Computed values

TPSS run on MnSe (space group #119) finished: unit cell volume (4 atoms) = 98.36 Å³
r2SCAN+rVV10 run on C₄H₁₂Cl₄FeN (space group #28) finished: unit cell volume (Z = 2) = 545.6 Å³
PET-OMat-S (machine-learned potential) run on YbPb₃ (space group #221) finished: cell volume V = 116.4 Å³, number of formula units Z = 1
GGA-PBEsol run on NbRh (space group #51) finished: volume of the unit cell (Z = 6) = 184.0 Å³